Calculations on Ti<sub>2</sub>Ag<sub>3</sub>AuGa<sub>2</sub> (P4mm) with DFT-r2SCAN yield a ρ of 9.271 g/cc, an average nearest-neighbor distance of 2.801 Å, a unit-cell parameter a of 4.211 Å, a c-axis lattice parameter of 7.633 Å, a mean interatomic distance between gold and its 12 nearest neighbouring atoms of 2.879 Å and a mean interatomic distance between silver and its 12 nearest neighbouring atoms of 2.890 Å. With DFT-r2SCAN, we obtain for CsPbTeF (P-6m2) a ρ of 6.14 g/cc, a decomposition energy ΔE<sub>d</sub> (compound minus competing phases) of 98 meV/atom and a cohesive energy of 3.24 eV atom⁻¹. With DFT-HSE06, we obtain for Mg<sub>3</sub>CdTe<sub>4</sub> (P-43m) a ρ of 4.231 g/cc, an average nearest-neighbor distance of 2.804 Å, a unit-cell parameter a of 6.488 Å and an average distance from the Cd site to its 4 nearest neighbors of 2.842 Å. With DFT-r2SCAN, we obtain for Ti<sub>3</sub>GeSi<sub>2</sub> (Cmcm) a ρ of 4.98 g/cc, a decomposition energy ΔE<sub>d</sub> (compound minus competing phases) of 24 meV/atom, a cohesive energy of 5.27 eV atom⁻¹ and a DOS at the Fermi level of 0.30 per eV per atom. When ScAs (Fm-3m) is measured, the cohesive energy is 4.9 eV per atom (heats of formation). Calculations on B1 ScAs with DFT-r2SCAN yield a ρ of 4.85 g/cc, a decomposition energy ΔE<sub>d</sub> (compound minus competing phases) of -408 meV/atom, a cohesive energy of 5.04 eV atom⁻¹ and a DOS at the Fermi level of 0.11 per eV per atom. With r²SCANh, we obtain for Sr<sub>24</sub>W<sub>7</sub>SeO<sub>48</sub> (P-1) a ρ of 6.24 g/cc and a decomposition energy ΔE<sub>d</sub> (compound minus competing phases) of 2 meV/atom. Calculations on HfCo<sub>2</sub> (P6<sub>3</sub>/mmc) with DFT-r2SCAN yield a ρ of 12.03 g/cc, a decomposition energy ΔE<sub>d</sub> (compound minus competing phases) of 45 meV/atom, a cohesive energy of 5.52 eV atom⁻¹ and a DOS at the Fermi level of 0.87 per eV per atom. Calculations on Hf<sub>17.7</sub>Ti<sub>8.3</sub>Si<sub>7.3</sub>O<sub>66.7</sub> glass with r²SCAN+rVV10 (remark: a learned potential made the glass) yield a mass density of 6.564 g/cc, a Young's modulus E of 127.026 GPa, an average coordination number of the cations of 5.640, a mean bond distance of 1.989 Å and an energy of formation of -3.427 eV atom⁻¹. As measured, CoSbSe (marcasite type, Pnnm) has a density of 7.68 g/cm³ (298 K, X-ray density). Calculations on CoSbSe (Pmn2<sub>1</sub>) with r²SCAN+rVV10 yield a ρ of 7.84 g/cc, a decomposition energy ΔE<sub>d</sub> (compound minus competing phases) of -63 meV/atom and a cohesive energy of 3.82 eV atom⁻¹. With r²SCAN+rVV10, we obtain for Cd<sub>5</sub>Se<sub>4</sub>S (P3m1) a ρ of 5.45 g/cc, a decomposition energy ΔE<sub>d</sub> (compound minus competing phases) of 5 meV/atom and a cohesive energy of 2.79 eV atom⁻¹. With r²SCAN+rVV10, we obtain for Rb2SeS4 (C2) a ρ of 2.71 g/cc, a decomposition energy ΔE<sub>d</sub> (compound minus competing phases) of 72 meV/atom and a cohesive energy of 3.04 eV atom⁻¹. With r²SCAN+rVV10, we obtain for La(CO3)F (P-62m) a ρ of 4.90 g/cc, a decomposition energy ΔE<sub>d</sub> (compound minus competing phases) of -42 meV/atom and a cohesive energy of 6.54 eV atom⁻¹. With DFT-r2SCAN, we obtain for Sn3Ge5 (Aem2) a ρ of 5.48 g/cc, a decomposition energy ΔE<sub>d</sub> (compound minus competing phases) of 33 meV/atom, a cohesive energy of 3.61 eV atom⁻¹ and a DOS at the Fermi level of 0.00 per eV per atom. Calculations on MgSc<sub>2</sub>GeO<sub>6</sub> (R3) with DFT-r2SCAN yield a ρ of 4.419 g/cc, an average nearest-neighbor distance of 1.956 Å, a unit-cell parameter a of 5.179 Å, a c-axis lattice parameter of 13.73 Å and an average distance from the Ge site to its 6 nearest neighbors of 1.920 Å. With r²SCAN+rVV10, we obtain for Sn<sub>3</sub>Sb<sub>2</sub> (R-3m) a ρ of 6.88 g/cc, a cohesive energy of 3.19 eV atom⁻¹ and a DOS at the Fermi level of 0.373 per eV per atom. With r²SCAN+rVV10, we obtain for Ta<sub>17.7</sub>Ti<sub>9.3</sub>Al<sub>2.5</sub>La<sub>1.6</sub>O<sub>68.9</sub> glass (remark: a learned potential made the glass) a mass density of 6.398 g/cc, a Young's modulus E of 97.958 GPa, an average coordination number of the cations of 5.559, a mean bond distance of 1.976 Å and an energy of formation of -3.150 eV atom⁻¹. Calculations on AgScF<sub>5</sub> (Immm) with DFT-r2SCAN yield a ρ of 3.85 g/cc. With r²SCAN+rVV10, we obtain for Zr3NbSe8 (R-3m) a ρ of 5.46 g/cc, a decomposition energy ΔE<sub>d</sub> (compound minus competing phases) of 51 meV/atom, a cohesive energy of 5.24 eV atom⁻¹ and a DOS at the Fermi level of 0.25 per eV per atom. Calculations on CaSbO3 (R3) with DFT-r2SCAN yield a ρ of 5.00 g/cc. With DFT-r2SCAN, we obtain for Ti<sub>3</sub>Ru<sub>4</sub> (I4/mmm) a ρ of 8.901 g/cc, an average nearest-neighbor distance of 2.576 Å, a unit-cell parameter a of 3.068 Å, a c-axis lattice parameter of 21.71 Å and a mean first-shell distance at the Ru site of 2.799 Å. Calculations on arsenic-tellurium glass (47 at.% As and 53 at.% Te) with r²SCAN+rVV10 (remark: a learned potential made the glass) yield a mass density of 5.345 g/cc, a mean number of nearest neighbours of 2.52, a mean bond distance of 2.640 Å and an energy of formation of 0.116 eV atom⁻¹. With DFT-r2SCAN, we obtain for CaNF (C2) a ρ of 3.06 g/cc, a decomposition energy ΔE<sub>d</sub> (compound minus competing phases) of 16 meV/atom, a cohesive energy of 5.01 eV atom⁻¹ and a DOS at the Fermi level of 0.08 per eV per atom. With DFT-r2SCAN, we obtain for non-crystalline cobalt-nickel-boron (63 at.% Co, 21 at.% Ni and 16 at.% B) (remark: a learned potential made the glass) a mass density of 8.50 g/cc. With r²SCAN+rVV10, we obtain for KTa<sub>3</sub>W<sub>2</sub>Ru<sub>4</sub>As<sub>2</sub> (P4/mmm) a ρ of 12.43 g/cc, a decomposition energy ΔE<sub>d</sub> (compound minus competing phases) of 236 meV/atom, a cohesive energy of 6.47 eV atom⁻¹ and a DOS at the Fermi level of 0.61 per eV per atom. Calculations on amorphous Ge18Te44Se38 with r²SCAN+rVV10 (remark: a learned potential made the glass) yield a mass density of 4.94 g/cc. With DFT-r2SCAN, we obtain for BaBi<sub>2</sub>O<sub>5</sub> (Cmcm) a ρ of 7.46 g/cc, a decomposition energy ΔE<sub>d</sub> (compound minus competing phases) of 79 meV/atom, a cohesive energy of 4.19 eV atom⁻¹ and a DOS at the Fermi level of 0.06 per eV per atom. Calculations on Al<sub>16.7</sub>Si<sub>15</sub>B<sub>11.1</sub>O<sub>28.6</sub>N<sub>28.6</sub> glass with r²SCAN+rVV10 (remark: a learned potential made the glass) yield a mass density of 2.743 g/cc, a Young's modulus E of 159 GPa, an average coordination number of the cations of 3.88, a mean bond distance of 1.714 Å and an energy of formation of -1.96 eV atom⁻¹. Calculations on non-crystalline Co<sub>4</sub>Nb with DFT-r2SCAN (remark: a learned potential made the glass) yield a mass density of 8.91 g/cc. With DFT-r2SCAN, we obtain for TiPtGa (P6<sub>3</sub>/mmc) a ρ of 11.32 g/cc, a cohesive energy of 5.29 eV atom⁻¹ and a DOS at the Fermi level of 0.452 per eV per atom. With DFT-r2SCAN, we obtain for α-Fe<sub>6</sub>Ga<sub>5</sub> a ρ of 7.84 g/cc, a decomposition energy ΔE<sub>d</sub> (compound minus competing phases) of 11 meV/atom, a cohesive energy of 3.94 eV atom⁻¹ and a DOS at the Fermi level of 0.41 per eV per atom. With r²SCAN+rVV10, we obtain for Zr<sub>25.2</sub>Al<sub>9.8</sub>O<sub>65</sub> glass (remark: a learned potential made the glass) a mass density of 4.970 g/cc, a Young's modulus E of 134.678 GPa, an average coordination number of the cations of 5.944, a mean bond distance of 2.061 Å and an energy of formation of -3.536 eV atom⁻¹. Calculations on Pd2Pt3 (I4/mmm) with DFT-r2SCAN yield a ρ of 17.51 g/cc, a decomposition energy ΔE<sub>d</sub> (compound minus competing phases) of 13 meV/atom, a cohesive energy of 5.07 eV atom⁻¹ and a DOS at the Fermi level of 1.55 per eV per atom.